First-principles data

## ZnAs in Pbca, #61
r2SCAN meta-GGA results
mass that the first step gives off as As: 17.8 %